First-principles data

Within DFT (r2SCAN), monoclinic intermetallic TiNi5 [C2/m] is found to have a cell volume V of 133.0 Å³ and a number of formula units Z of 2.

La8TiIr24Al15 [Cmm2] was studied in DFT (r2SCAN), where its cell volume V (96 atoms) equals 1687 Å³.

Within r2SCAN+SOC, MgPb3SnS5 [R3m] is found to have a cell volume V (hexagonal axes, Z = 3) of 729.6 Å³ and a volume per atom of 24.32 Å³.

Within DFT (PBEsol), hexagonal cobalt copper gallium antimonide Co2Cu2GaSb [P-6m2] is found to have a cell volume V of 77.38 Å³, a number of atoms in the cell of 6 and a volume per atom of 12.90 Å³.

Within DFT (PBEsol), tetragonal cobalt lanthanum scandium oxide CoLaScO4 [I4mm] is found to have a cell volume V (14 atoms) of 159.6 Å³.

Within GFN1-xTB (tight binding), triclinic InGa2Al3As4P2 [P1] is found to have a cell volume V (Z = 1) of 272.0 Å³.

ScPt2Zn [I4/mmm] was studied in rev-vdW-DF2, where its cell volume V equals 125.7 Å³, its number of atoms in the cell equals 8 and its volume per atom equals 15.71 Å³.

monoclinic Ag2CdGeTeSe3 [Cm] was studied in r2SCAN+rVV10, where its cell volume V (Z = 2) equals 435.5 Å³.